First-principles data

Cs$_6$ZnTl$_6$Ge$_6$ in R$\bar{3}$ by DFT (PBEsol) → unit-cell volume (hexagonal axes, Z = 3) 2153 Å³
rutile-type IrO<sub>2</sub> by TM → unit-cell volume 64.75 Å³, number of formula units Z 2
InGaO<sub>3</sub> in R3c by MACE-MPA-0+D3(BJ) (machine-learned potential) → unit-cell volume (hexagonal axes) 336.4 Å³, number of formula units Z 6, volume per atom 11.21 Å³
InAg<sub>2</sub>Ca<sub>2</sub> in Immm by DFT (r2SCAN) → unit-cell volume (Z = 2) 252.1 Å³
Ga<sub>2</sub>Co<sub>2</sub>Ge in P-3m1 by DFT (PBEsol) → unit-cell volume 66.00 Å³, number of formula units Z 1, volume per atom 13.20 Å³
GaAgGeTe<sub>4</sub> in I-4 by r²SCAN+rVV10 → unit-cell volume 430.8 Å³, number of formula units Z 2, volume per atom 30.77 Å³
Al<sub>2</sub>GeTe in I-42d by DFT (r2SCAN) → unit-cell volume (16 atoms) 428.2 Å³
Ni5Au in Cmmm by SevenNet-0 (machine-learned potential) → unit-cell volume 144.1 Å³, number of atoms in the cell 12
Au3Sn4 in C2/m by WC → unit-cell volume (Z = 2) 333.6 Å³
NiNbHf in Ima2 by DFT (r2SCAN) → unit-cell volume 198.2 Å³, number of formula units Z 4
B1 InN by LAK → unit-cell volume 104.3 Å³, number of formula units Z 4, volume per atom 13.03 Å³
TaAs<sub>2</sub> in I4/mmm by MACE-MPA-0 (machine-learned potential) → unit-cell volume 101.9 Å³, number of formula units Z 2, volume per atom 16.98 Å³
Rh<sub>2</sub>Mo in Pnma by DFT (PBEsol) → unit-cell volume (Z = 4) 167.7 Å³
MnGeP<sub>2</sub> chalcopyrite by r²SCAN0 → unit-cell volume 337.3 Å³, number of formula units Z 4, volume per atom 21.08 Å³
Y3GaO6 in Cmc21 by hybrid DFT (HSE06) → unit-cell volume (Z = 4) 528.4 Å³
Bi2Te3 in Pnma by r²SCAN+D3(BJ) → unit-cell volume (Z = 4) 702.4 Å³, volume per atom 35.12 Å³
CdCsP in P6<sub>3</sub>/mmc by r²SCAN+rVV10 → unit-cell volume (Z = 2) 191.8 Å³
Cd<sub>3</sub>SiO<sub>5</sub> in P4/nmm by DFT (r2SCAN) → unit-cell volume 232.9 Å³, number of atoms in the cell 18
BiIn<sub>2</sub>Y<sub>5</sub> in I4/mcm by DFT (r2SCAN) → unit-cell volume 934.4 Å³, number of atoms in the cell 32
BaNd$_2$CoO$_5$ in Immm by PET-OMat-S (machine-learned potential) → unit-cell volume 275.2 Å³, number of atoms in the cell 18
Zn<sub>5</sub>Te<sub>3</sub>Se<sub>2</sub> in P-4m2 by r²SCAN+rVV10 → unit-cell volume 2058 Å³, number of formula units Z 8
Mo<sub>3</sub>Nb<sub>3</sub>Ta<sub>2</sub> in Immm by DFT (r2SCAN) → unit-cell volume (16 atoms) 272.2 Å³
ordered Cs<sub>0.75</sub>Rb<sub>0.25</sub>CN in Fmm2 by MACE-MPA-0 (machine-learned potential) → unit-cell volume 1429 Å³, number of atoms in the cell 48
Hf<sub>2</sub>SrBaO<sub>6</sub> in Fm-3m by DFT (PBE) → unit-cell volume 582.6 Å³, number of formula units Z 4, volume per atom 14.57 Å³
Ga<sub>2</sub>Ir<sub>2</sub>La in P4/nmm by PET-OMat-S (machine-learned potential) → unit-cell volume 193.2 Å³, number of formula units Z 2, volume per atom 19.32 Å³
Au<sub>7</sub>Li in Im-3m by DFT (r2SCAN) → unit-cell volume 276.2 Å³, number of atoms in the cell 16
MgZn<sub>2</sub>BaSi<sub>2</sub>O<sub>8</sub> in P-3 by BLYP → unit-cell volume (14 atoms) 173.7 Å³
In<sub>27</sub>Sc<sub>36</sub>Li<sub>6</sub>Cs<sub>5</sub>Te<sub>74</sub> in R3 by r²SCAN+rVV10 → unit-cell volume (hexagonal axes, Z = 3) 13540 Å³
Sr<sub>2</sub>P<sub>2</sub>O<sub>5</sub> in Immm by MACE-MPA-0 (machine-learned potential) (remark: doubtful: it relaxed to a cell whose proportions differ from the given one's by over 8%) → unit-cell volume 353.7 Å³, number of formula units Z 2
CsCl-type PdCa by DFT (r2SCAN) → unit-cell volume 43.02 Å³, number of formula units Z 1, volume per atom 21.51 Å³
Cs4InNbBr12 in R-3m by PET-MAD-S 1.6 (machine-learned potential) → unit-cell volume (hexagonal axes, Z = 3) 1938 Å³
B1 SrS by SevenNet-l3i5+D3(BJ) (machine-learned potential) → unit-cell volume (8 atoms) 214.9 Å³